Calculated properties

HSE06 hybrid DFT predicts that tetragonal Ba2YCu3O6 has a theoretical band-gap energy of 2.34 eV. In the lab, it shows an optical gap of 1.7 eV (charge-transfer gap, approximate).

HSE06+D3 predicts that huntite-type gadolinium iron borate has a theoretical band-gap energy of 3.81 eV.